First-principles data

Compound	Symmetry	System	Method	Remark	Result
R32 Ni3S2(10-11) on Ia-3 Mg3P2(110), fit 2	-	-	r2SCAN+rVV10 with HSE06 band edges	this method failed a lab check: a barrier's change between two metals on one substrate	electron barrier 0.807 eV; hole barrier 1.42 eV
w-BN	P63mc	interstitial N, in the growth that favours it most	r2SCAN with HSE06 band edges	-	formation energy with Fermi level at valence band top (charge +1) 8.42 eV; formation energy with Fermi level at valence band top (charge 0) 9.89 eV; formation energy with Fermi level at valence band top (charge -1) 12.89 eV
wurtz-stannite Ag2CdS4Si	-	-	r2SCAN + SOC	-	undoped carriers of each sign (900 K) 3.7e+15 per cm³
CuO5TiZr	No. 19	at a temperature of 600 K	r2SCAN	-	lattice thermal conductivity (a) 2.6 W/(m K); lattice thermal conductivity (b) 2.5 W/(m K); lattice thermal conductivity (c) 1.9 W/(m K)
CaPt2Bi2	P21/m	-	r2SCAN+rVV10	-	reflectance (450 nm) 46 %; reflectance (550 nm) 47 %; reflectance (633 nm) 52 %; reflectance (650 nm) 53 %
Li2PuTe4Y	No. 10	-	r2SCAN+rVV10	-	volume 29.1 Å³ per atom
I6MnTh	No. 162	-	r2SCAN+U+rVV10	-	mean electron mass 3.70 electron masses
AgGa(Te0.625S0.375)2	No. 122	random alloy	r2SCAN+rVV10	-	volume 26.4 Å³ per atom
GaMg4Rh2Si	No. 187	-	r2SCAN	-	electrons per atom (filled shells, Rh 4d) 8.7; band centre from the Fermi level (filled shells, Rh 4d) -2.62 eV; electrons per atom (filled shells, Ga 4s) 1.4; band centre from the Fermi level (filled shells, Ga 4s) -6.71 eV; electrons per atom (filled shells, Ga 4p) 2.8; band centre from the Fermi level (filled shells, Ga 4p) -2.92 eV
RhIrPt2	Pmm2	-	r2SCAN	-	electrons per atom (filled shells, Rh 4d) 8.2; band centre from the Fermi level (filled shells, Rh 4d) -3.12 eV; electrons per atom (filled shells, Ir 5d) 7.8; band centre from the Fermi level (filled shells, Ir 5d) -3.60 eV; electrons per atom (filled shells, Pt 5d) 8.9; band centre from the Fermi level (filled shells, Pt 5d) -3.84 eV
Sn2PtS6	C2/m	-1% biaxial strain in the (001) plane	vdW-DF-cx	-	computed smallest direct gap 1.573 eV
Ba2InSn3	No. 8	-	PBEsol	-	bulk modulus 35 GPa